tetragonal Bi5 Ca8 I1 (space group I-4) / r²SCAN+rVV10 / field gradient Vzz (I): -0.053 ×10²¹ V/m² / field gradient's asymmetry (I): 0.00 / quadrupole coupling size (I): 0.887 MHz / highest NQR line (I): 0.266 MHz
monoclinic Co1 Ga3 La6 (space group P2_1/c) / r²SCAN / states at the Fermi level: 0.97 per eV per atom
cubic Ge1 Mn3 (space group Fm-3m) / GGA-PBEsol (remark: doubtful) / lowest optical phonon at the zone centre (negative if imaginary): 208.1 cm⁻¹
orthorhombic Se1 Si2 (space group Cmcm), n-type carriers / HSE06 + spin-orbit coupling / Seebeck coefficient at 300 K (doping 1e+18 per cm³): -454 μV/K / Seebeck coefficient at 300 K (doping 1e+19 per cm³): -257 μV/K / Seebeck coefficient at 300 K (doping 1e+20 per cm³): -77 μV/K
chalcopyrite-ordered InGaAs2 / r²SCAN+rVV10 and r²SCAN / elastic constant (C11): 101 GPa / elastic constant (C12): 50.6 GPa / elastic constant (C13): 50.7 GPa / elastic constant (C33): 98.1 GPa / elastic constant (C44): 48.2 GPa / elastic constant (C66): 48.1 GPa
orthorhombic Be2 Cd1 Se3 (space group Fdd2), Se_Cd center, defect formation energy minimized over growth conditions / r²SCAN with HSE06 band edges (remark: further charges may be stable) / formation energy with Fermi level in mid gap: 1.62 eV
trigonal Si1 Ti8 (space group P-3m1) / r²SCAN / largest atomic moment: 0.55 μB / magnetisation: 0.00 T / size of the spin polarisation at Fermi level: 0.00 %
Nb2Fe3Sn2 (space group R3m) / mBEEF / energy of formation: -0.13 eV per atom
Fe2TcCl8 (space group C2/m) / HSE06 / computed band gap: 1.64 eV
La3InO6 (space group Cmc21), (010) surface, ending in 2 O over O and 3 La, from the bulk band edges / r²SCAN / surface electron affinity: 2.85 eV
Rh2TiGe (space group I4/mmm) / r²SCAN / interband ε2 (3 eV): 28 / interband ε2 (5 eV): 10
rhombohedral I6 K2 La1 Tl1 (space group R3) / r²SCAN+rVV10 / energy above hull: 66 meV/atom / cohesive energy: 3.20 eV/atom / density: 4.13 g/cm³ / formation energy with spin-orbit coupling: -1.454 eV/atom
orthorhombic Cl2 Co1 H6 N2 (space group Imma), v_Cl^× center, simulation box of 44 atoms / WC (remark: doubtful: the moment doesn't fit the electron count, so bands are partly filled on this k-mesh) / net spin moment of the cell: 5.403 μB / largest spin moment on one atom: 1.892 μB
tetragonal Ba1 Ga1 Mg1 Na1 Se4 (space group I-4) / GLLB-SC / computed excess of the least direct gap over the band gap in GLLB-SC: 0.00 eV
TiNbAl (space group P63/mmc), +2.4% shear strain between [11-20] and [1-100] / r²SCAN / lowest optical phonon at the zone centre (negative if imaginary): 118.6 cm⁻¹
orthorhombic B2 Ba1 O6 Zn2 (space group P2_12_12_1) / r²SCAN / electron Frohlich coupling: 3.25 / electron polaron binding: 139 meV / electron polaron mass: 0.95 m_e / mean longitudinal polar phonon: 41 meV
tetragonal Au4 In1 La1 Zn1 (space group I-4m2) / GGA-PBEsol / lowest optical phonon at the zone centre (negative if imaginary): 19.97 cm⁻¹ / resistivity from phonons at 300 K (in the basal plane): 22.11 μΩ cm / resistivity from phonons at 300 K (along c): 26.28 μΩ cm / electron-phonon coupling constant λ: 0.460 / electrons' mean free path at 300 K: 6.883 nm
hexagonal Al3 Cu2 Pt1 Zr3 (space group P-62m) / r²SCAN / nearest neighbours (Cu–Al): 2.52 Å / nearest neighbours (Pt–Al): 2.61 Å / nearest neighbours (Zr–Pt): 2.78 Å
Co3InSn5 (space group P6/mmm) / r²SCAN / field gradient Vzz (Co): -2.77 ×10²¹ V/m² / field gradient's asymmetry (Co): 0.57 / quadrupole coupling size (Co): 28.1 MHz / highest NQR line (Co): 5.82 MHz / field gradient Vzz (In): 1.41 ×10²¹ V/m² / field gradient's asymmetry (In): 0.63
tetragonal Ag1 Cs1 F3 (space group I4/mcm) / r²SCAN shifted to the HSE06 gap / computed onset above band gap: 0.14 eV / onset of direct absorption at 10 per μm: 2.36 eV / direct absorption at 589 nm: 0.90 per μm / efficiency of an ideal solar cell 0.5 μm thick by direct absorption: 19.4 %
trigonal Cu3 Li1 Ni8 (space group P-3m1) / GGA-PBEsol / energy of formation: 0.01 eV per atom
tetragonal Se1 Te1 Zn2 (space group I-42d), temperature: 300 / r²SCAN+rVV10 / lattice thermal conductivity along c at 300 K by the Boltzmann equation in r2SCAN: 11.47 W/(m K)
orthorhombic CH3N5 (space group P2_12_12_1) / r²SCAN+rVV10 / computed band gap: 3.87 eV
rhombohedral Co4 Ga3 Mn1 (space group R-3m) / r²SCAN+rVV10 / net moment: 0.72 μB per atom